Simulation summary

At the DFT (r2SCAN) level, AlGaIr₂Fe₂Hf₂ (space group P4̄m2) shows a magnetic moment per atom of 0.0 μB per atom. At the DFT (r2SCAN) level, Fe₆MgLa₁₂ (space group Im3̄) shows a magnetic moment per atom of 0.0 μB per atom.